formula & space group & system & method & result \\
\hline
Mo$_{3}$WAu$_{8}$ & Imm2, no. 44 & - & DFT (r2SCAN) & ρ 16.93 g/cm3; mean nearest-neighbor separation 2.751 Å; lattice parameter along the a axis 8.524 Å; b-axis length 9.405 Å; unit-cell parameter c 5.010 Å; average nearest-neighbor distance around Mo (CN = 12) 2.862 Å \\
four-layer hexagonal BaRuO$_{3}$ & - & - & hybrid DFT (HSE06) & DOS near E$_{F}$ (about ±0.4 eV) 0.418 states/eV per atom \\
Sc$_{4}$Np$_{4}$O$_{11}$ & Pm, no. 6 & - & DFT (r2SCAN) & electron effective mass m* 1.60 m_0 \\
orthorhombic Li$_{3}$FeF$_{6}$ & - & T = 300 K & r2SCAN+U & lattice thermal conductivity κ$_{L}$ of an individual 100 nm crystallite along the a axis 1.5 W/(m K); lattice thermal conductivity along the b axis within a single 100 nm grain 1.9 W/(m K); lattice thermal conductivity along the c axis within a single 100 nm grain 2.1 W/(m K) \\